{"formula": "orthorhombic Al₄P₂AsSb", "sg": "Amm2", "case": "(001) biaxial strain, ε = +0.75%", "xc": "PBEsol", "remark": "without LO-TO splitting", "top zone-centre optical mode [cm⁻¹]": 407}
{"formula": "rhombohedral TiTaCo₃Ni", "sg": "R3m", "xc": "PET-OMat-S (machine-learned potential)", "remark": "without LO-TO splitting", "top zone-centre optical mode [cm⁻¹]": 377}
{"formula": "triclinic SrAuF₆", "sg": "P1̄", "xc": "r²SCAN", "remark": "without LO-TO splitting", "top zone-centre optical mode [cm⁻¹]": 580}
{"formula": "trigonal MgBe₅S₂Te₄", "sg": "P3m1", "case": "uniaxially strained by -3% along [0001]", "xc": "CHGNet 0.3.0+D3(BJ) (machine-learned potential)", "remark": "without LO-TO splitting", "top zone-centre optical mode [cm⁻¹]": 655}
{"formula": "tetragonal CeFeGe₃", "sg": "I4mm", "xc": "r²SCAN", "remark": "without LO-TO splitting", "top zone-centre optical mode [cm⁻¹]": 325}
{"formula": "monoclinic ZnTeO₄", "sg": "P2/c", "xc": "PBEsol", "remark": "without LO-TO splitting", "top zone-centre optical mode [cm⁻¹]": 751}
{"formula": "SrNiAgGa", "sg": "R3m", "xc": "MACE-MPA-0 (machine-learned potential)", "remark": "without LO-TO splitting", "top zone-centre optical mode [cm⁻¹]": 176}
{"formula": "orthorhombic Cd₂(SeO₃)F₂", "sg": "Pnma", "xc": "r²SCAN", "remark": "without LO-TO splitting", "top zone-centre optical mode [cm⁻¹]": 825}